Simulation summary

compound & symmetry & case & functional & remark & result & observed \\
\hline
La-Ir-Au-Sn compound La2Ir4AuSn3 & P-4m2 & - & r²SCAN & - & occupation n_5d per Au atom 9.6; mean energy of the filled gold 5d states measured from the Fermi level -4.79 eV; occupation n_5s per Sn atom 1.4; mean energy of the filled tin 5s states measured from the Fermi level -8.17 eV; occupation n_5p per Sn atom 2.7; mean energy of the filled tin 5p states measured from the Fermi level -3.59 eV & - \\
Mg-Zn-Al compound Mg2ZnAl2 & C2/c & - & r²SCAN & - & volume-specific absorption cross-section σ_abs/V of a small sphere in H₂O (400–700 nm) 6.8 μm²/μm³; volume-specific absorption cross-section σ_abs/V of a small sphere in H₂O (700–1350 nm) 2.0 μm²/μm³ & - \\
AlAg2BS4 & I-4 & - & Boltzmann equation in r2SCAN+rVV10 & - & relative coherence contribution to the lattice thermal conductivity at room temperature (BTE, r2SCAN) 14.83 %; ratio of maximum to minimum directional lattice thermal conductivity at room temperature from the Boltzmann transport equation with the r2SCAN functional 1.15; lattice contribution to the thermal conductivity along the least conducting axis at room temperature, calculated by solving the BTE with the r²SCAN functional 1.13 W/mK; average phonon linewidth-to-frequency ratio at room temperature from the Boltzmann transport equation with r2SCAN 3.61 %; mean phonon thermal conductivity κph at room temperature calculated using r2SCAN with van der Waals corrections 1.2 W/mK & - \\
B2 RuZr & - & - & r²SCAN & - & cell length a 3.259 Å & a = 3.25 Å (CsCl type) \\
rock-salt calcium selenide & Fm-3m & based on the r²SCAN-rVV10 crystal structure & CAM-B3LYP & - & computed E_gap 5.8 eV & band gap = 3.85 eV (NaCl structure, 2 K, indirect, X-Gamma) \\
SrSeO3 & P21/m & Y on Sr's site & r2SCAN with HSE06 band edges & - & emission FWHM at room temperature for hole capture in charge state 0 0.86 eV & - \\
CuAu6Sn & P4/mmm & - & r²SCAN & - & mean atomic volume 18 Å^3/atom & - \\
K-Mg-Sn compound K2Mg5Sn3 & I4/mmm & - & HSE06 + spin-orbit coupling & - & intrinsic Seebeck coefficient at room temperature 18 uV/K; intrinsic Seebeck coefficient at 600 K -22 uV/K; intrinsic Seebeck coefficient at 900 K -45 uV/K & - \\
C12H17NO3S & P-1 & - & r2SCAN+rVV10 & - & occupation n_2p per N atom 3.4; occupied N 2p band center relative to the valence band maximum -4.67 eV; occupation n_3p per S atom 1.7; occupied S 3p band center relative to the valence band maximum -6.80 eV & - \\
RbCeNiS3 & Cmcm & - & HSE06 & - & computed minimum direct band gap 1.56 eV & - \\
Ba2RhSb & Amm2 & - & r2SCAN+rVV10 & - & bare plasma frequency ωpl 1.78 eV; rms band velocity at the Fermi level 3.93 ×10⁵ m/s; ρλ 66.7 ×10⁻¹⁶ Ω m²; ωp,min 1.08 eV; maximum plasma frequency 2.60 eV; resistivity–mean free path product along the best axis 36.3 ×10⁻¹⁶ Ω m² & - \\
silicon diselenide (SiSe2) & Ibam & uniaxial strain ε = -1.5% along [100] & rev-vdW-DF2 & doubtful: it relaxed to a cell whose proportions differ from the given one's by over 8% & electron band mass 0.58 m_0 & - \\
lanthanum hafnium phosphide (La3HfP4) & Cmmm & - & r²SCAN & - & bare plasma frequency ωpl 3.62 eV; rms band velocity at the Fermi level 7.17 ×10⁵ m/s; ρλ 27.1 ×10⁻¹⁶ Ω m²; ωp,min 3.58 eV; maximum plasma frequency 3.70 eV; resistivity–mean free path product along the best axis 26.4 ×10⁻¹⁶ Ω m² & - \\
CdSO4 & Cmcm & - & GGA-PBEsol & - & bulk elastic modulus 60 GPa & - \\
cubic Laves phase Pd2Sr(1 0 0) surface & Fd-3m & 2 Pd termination above Sr & r²SCAN & - & vacuum work function 3.8 eV & - \\
Ta-Cu compound TaCu2 & P6/mmm & - & r²SCAN & - & G 88 GPa; elastic modulus (E) 229 GPa & - \\